CsGa(SeO4)2 (P-3) was studied in r²SCAN shifted to the HSE06 gap, where its n_⊥c (λ = 589 nm) equals 1.70 and its index of refraction for c-polarized light (589 nm) equals 1.69.
Cs3NaIrO4 (C2/c) was studied in r²SCAN shifted to the HSE06 gap, where its 589 nm refractive index for polarization 4° off the c-axis equals 1.85, its n_b(589 nm) equals 2.03 and its refractive index at 589 nm nearly parallel to a* equals 2.10.
Within r²SCAN shifted to the HSE06 gap, tetragonal LiPaN2 (I4_1/amd) is found to have a n_⊥c (λ = 589 nm) of 2.73 and an index of refraction for c-polarized light (589 nm) of 2.80.
Y2MgVO6 (C2/m) was studied in r²SCAN+U shifted to the HSE06 gap, where its n_b(589 nm) equals 2.06, its 589 nm refractive index for polarization 19° off the c-axis equals 2.09 and its principal refractive index at 589 nm (16° from a) equals 2.17.